Calculated properties

TiS2 (R-3m), Ti 2p core level, reference: titanium, in space group 194 / r2SCAN / initial-state contribution to the core-level shift: 1.16 eV